Simulation summary

Calculations on GeGa4Te7 (P-3m1, no. 164) with rev-vdW-DF2 yield a cell volume V (12 atoms) of 319.7 Å³ and a volume per atom of 26.64 Å³.
With r²SCAN, we obtain for Tl4WO5 (I4/m, no. 87) a unit-cell volume (20 atoms) of 363.0 Å³.
With PET-MAD-S 1.6 (machine-learned potential), we obtain for Hg4MgS4Te (Imm2, no. 44) a unit cell volume of 541.3 Å³, a number of atoms in the cell of 20 and a volume per atom of 27.06 Å³.
Calculations on BiSbAlS4I (Cm) with HSE06+D3(BJ) yield a conventional cell volume (16 atoms) of 376.7 Å³.
With r²SCAN, we obtain for Pt5Ni (Cmmm, no. 65) (remark: doubtful) a unit cell volume of 175.8 Å³, a number of formula units Z of 2 and a volume per atom of 14.65 Å³.
With r2SCAN+rVV10, we obtain for barium titanium selenide (P63mc, no. 186) a conventional cell volume (Z = 2) of 258.9 Å³ and a volume per atom of 25.89 Å³.
Calculations on MgPd2Zn (Fm-3m, no. 225) with GGA-PBEsol yield a volume of the unit cell of 231.2 Å³ and a number of formula units Z of 4.
Calculations on MnCo3Ni3 (P63/m, no. 176) with GGA-PBEsol yield a unit cell volume (Z = 2) of 148.1 Å³.
With r²SCAN, we obtain for BaI2 (Pnma) a unit cell volume (12 atoms) of 518.6 Å³ and a volume per atom of 43.21 Å³.
Calculations on zinc dichloride (Pa-3, no. 205) with r²SCAN yield a unit cell volume of 229.2 Å³ and a number of formula units Z of 4.
Calculations on TiTaSi2 (Pm, no. 6) with GGA-PBE yield a cell volume of 245.5 Å³ and a number of formula units Z of 4.
With PET-OMat-S (machine-learned potential), we obtain for Al4AsN3 (P3m1, no. 156) a cell volume of 107.8 Å³, a number of atoms in the cell of 8 and a volume per atom of 13.48 Å³.
Calculations on AgNbO4 (C2) with r²SCAN yield a volume of the unit cell (144 atoms) of 2058 Å³.
Calculations on příbramite (copper antimony diselenide) (Pnma, no. 62) with r2SCAN+D4 yield a conventional cell volume of 377.1 Å³, a number of atoms in the cell of 16 and a volume per atom of 23.57 Å³.
With r2SCAN+U, we obtain for Li5Mn3F12 (P1, no. 1) a volume of the unit cell (Z = 1) of 213.2 Å³.
With r²SCAN, we obtain for U2Nb (P6/mmm, no. 191) a volume of the unit cell (Z = 1) of 57.07 Å³.